Computed values

| Crystal | Space group | Functional | Remark | Magnetic moment per formula unit [μB] |
|---|---|---|---|---|
| CoCu2Ca2O2S2 | I4/mmm | LDA | doubtful; another spin order may be lower | 1.67 |
| potassium metasilicate | Cmcm | r²SCAN | - | 0.00 |
| USiS | P4/nmm | PBEsol | other calculations of this phase find no net moment | 1.66 |
| PbGeTe2 | Pm | r2SCAN+rVV10 | - | 0.00 |
| europium(II) hydride | Fm-3m | PBEsol | another spin order may be lower | 6.94 |
| Al16CuPd6Sc6 | Immm | r²SCAN | the magnetic order is undecided | 3.12 |
| CuPd2H2 | I4/mmm | r²SCAN | - | 0.00 |
| ZnSc3N2 | P63/mmc | r²SCAN | - | 0.2 |
| Zn5Mn3O8 | Cm | PBE+U | another spin order may be lower | 4.99 |
| delta-alumina trihydrate | - | r²SCAN | - | 0.00 |
| PuTl2Cl6 | P2_1/c | r2SCAN+U | - | 4.00 |
| FePb2O3F | P4/nmm | PBE+U | - | 0.00 |